compound & space group & system & theory & remark & result \\
\hline
Zn3GaRhO6 & R3m & CB electrons & HSE06 + SOC & - & S (600 K, doping 1e+18 cm⁻³) -449 uV/K; S (600 K, doping 1e+19 cm⁻³) -255 uV/K; S (600 K, doping 1e+20 cm⁻³) -94 uV/K \\
KScF4 & C2/m & electrons & HSE06 + SOC & - & S (600 K, doping 1e+18 cm⁻³) -701 uV/K; S (600 K, doping 1e+19 cm⁻³) -502 uV/K; S (600 K, doping 1e+20 cm⁻³) -302 uV/K; S (600 K, doping 1e+21 cm⁻³) -94 uV/K \\
Cs2Mg(H2P2O7)2·2H2O & P-1 & hole carriers & r²SCAN + SOC & The holes are so heavy that they may hop rather than move in bands, which the calculation assumes & S (600 K, doping 1e+18 cm⁻³) 808 uV/K; S (600 K, doping 1e+19 cm⁻³) 610 uV/K; S (600 K, doping 1e+20 cm⁻³) 411 uV/K; S (600 K, doping 1e+21 cm⁻³) 209 uV/K \\
gray As & - & CB electrons & HSE06 + SOC & - & S (600 K, doping 1e+18 cm⁻³) 15 uV/K; S (600 K, doping 1e+19 cm⁻³) 15 uV/K; S (600 K, doping 1e+20 cm⁻³) 14 uV/K; S (600 K, doping 1e+21 cm⁻³) -45 uV/K \\
SrBiCuOSe2 & P21/m & CB electrons & r²SCAN + SOC & The undoped crystal's own electrons and holes change the coefficient by 10 μV/K or more up to 10¹⁹ per cm³ at 900 K, and the second set's often at heavier doping and lower temperature too. Those values hang on the gap, and on giving electrons and holes the same relaxation time. r2SCAN usually makes a gap too narrow. HSE06 gives these bands a gap of 1.40 eV & S (600 K, doping 1e+18 cm⁻³) -596 uV/K; S (600 K, doping 1e+19 cm⁻³) -401 uV/K; S (600 K, doping 1e+20 cm⁻³) -203 uV/K; S (600 K, doping 1e+21 cm⁻³) -24 uV/K \\
Sr3TiO5 & I4/mcm & holes & r²SCAN + SOC & - & S (600 K, doping 1e+18 cm⁻³) 818 uV/K; S (600 K, doping 1e+19 cm⁻³) 620 uV/K; S (600 K, doping 1e+20 cm⁻³) 421 uV/K; S (600 K, doping 1e+21 cm⁻³) 222 uV/K \\